At the r²SCAN+U level, the calcium tantalum molybdenum oxide Ca$_{2}$TaMoO$_{6}$ (P2$_{1}$/m) shows a shear modulus μ of 86.8 GPa, a Young's modulus E of 223 GPa, a Poisson's ratio (μ) of 0.28, a calculated density of 6.14 g/cm³, a bulk modulus (K) of 171 GPa and a universal anisotropy of 0.33.
At the DFT (PBEsol) level, the lanthanum chromium cobalt phosphide La$_{2}$CrCo$_{3}$P$_{4}$ (P$\bar{4}$m2) shows a volume per atom of 14.9 Å3/atom.
According to r²SCAN+rVV10, C$_{6}$H$_{4}$CuN$_{6}$O$_{2}$ (P2$_{1}$/m) has a m$_{h}$* along a of 3.6 m_e and a hole effective mass along b of 8.8 m_e.
According to HISS+SOC, Pt$_{3}$Al intermetallic (Pm$\bar{3}$m) (ε$_{biax}$ = +0.8% in the (110) plane) has a volume per atom of 14.5 Å3/atom.
At the r2SCAN meta-GGA level, a (100)-oriented surface of MnFe$_{2}$Ga$_{3}$ intermetallic (Cmmm) shows a work function Φ of 4.61 eV.
According to r2SCAN meta-GGA, the chromium phosphide CrP (I4$_{1}$md) (in the VP lattice) (remark: doubtful) has a lowest Γ-point phonon frequency excluding acoustic modes (imaginary reported as negative) of 198.3 1/cm.
At the PET-OMat-S+D3(BJ) (machine-learned potential) level, AgMn2GaSe4 (I-42m) (remark: not the ground state) shows a volume per atom of 24.5 Å3/atom.
At the HSE06 hybrid DFT level, the indium gallium aluminum nitride In$_{3}$GaAl$_{2}$N$_{6}$ (P3m1) shows an enthalpy of formation of -0.45 eV/atom.
According to r2SCAN meta-GGA, Y$_{8}$NiGa$_{2}$ intermetallic (C2/m) has a number of 4d electrons per yttrium atom in filled states of 2.1, a barycentre of the filled part of the Y 4d band referenced to the Fermi energy of -1.36 eV, a number of 3d electrons per nickel atom in filled states of 8.8, a barycentre of the filled part of the Ni 3d band referenced to the Fermi energy of -2.08 eV, a number of 4s electrons per gallium atom in filled states of 1.2 and a barycentre of the filled part of the Ga 4s band referenced to the Fermi energy of -6.33 eV.
At the r2SCAN meta-GGA level, a (0001)-oriented surface of manganese nickel arsenide MnNiAs (P$\bar{6}$2m) (Mn$_{3}$As-terminated, with Ni$_{3}$As$_{2}$ beneath and, on the other side, Ni$_{3}$As$_{2}$-terminated, with Mn$_{3}$As beneath) shows a mean surface energy γ of 1.32 J m⁻² and an average of the principal surface stresses (mean of both faces, tension positive) of 1.6 N/m.
At the r²SCAN+U+rVV10 shifted to the HSE06 gap level, the cesium iron tin bromide CsFe$_{2}$SnBr$_{8}$ (P1) shows a theoretical absorption onset relative to the band gap of 0.03 eV, a direct optical absorption onset E$_{onset}$ at 10 μm⁻¹ of 2.25 eV, an α$_{dir}$(589 nm) of 1.9 per μm and a theoretical maximum power conversion efficiency of a 0.5 μm thick solar cell from direct absorption of 22.3 %.
At the DFT (PBEsol) level, Mn4PtPdNi2 (Cmmm) (at 10 GPa) shows an electronic DOS in a window of about ±0.2 eV centered on the Fermi energy of 1.321 states/eV per atom, a spin polarization near the Fermi level of 36.99 % and a max. atomic spin moment m$_{s}$ of 1.627 μB.
At the DD-RSH-CAM level, Cl in an interstitial position in diamond cubic Si shows a (0/+) CTL above the VBM of 1.06 eV and a (0/+) CTL below the CBM of 0.03 eV.
According to HSE06 hybrid DFT, At$_{2}$Fe (Ibam) has a theoretical smallest valence-to-conduction band separation at the same k-point of 1.86 eV and a theoretical band gap with SOC of 1.85 eV.
At the r2SCAN meta-GGA level, TiAu$_{3}$Al$_{2}$ intermetallic (P6$_{3}$/mmc) shows a shear modulus μ of 35.3 GPa, a Young's modulus E of 97.0 GPa, a Poisson's ratio (μ) of 0.37, a calculated density of 11.5 g/cm³, a bulk modulus (K) of 120 GPa and a universal anisotropy of 0.30.
At the r2SCAN meta-GGA level, SrMn2AsP (I4mm) shows a P-site V$_{zz}$ of -0.85 ×10²¹ V/m² and an asymmetry parameter η of the P EFG tensor of 0.00.